Calculated properties

| formula | symmetry | theory | result |
|---|---|---|---|
| cubic AlRuCoTi | F4̄3m | DFT (r2SCAN) | net magnetic moment 0.00 μB/formula unit |
| tetragonal Cu₄TiSc | P4/mmm | PBEsol+SOC | net magnetisation per formula unit 0.32 μ_B |